Calculated properties

Within DFT (r2SCAN), orthorhombic Ir3O5 (Pmn2_1, no. 31) (remark: the magnetic order is undecided) is found to have a largest site-resolved magnetic moment of 0.62 μ_B, a spontaneous magnetization of 0.00 T, a magnitude of the spin polarization at the Fermi level of 0.00 % and a lowest energy among non-FM spin configurations, referenced to FM of -3 meV per magnetic atom.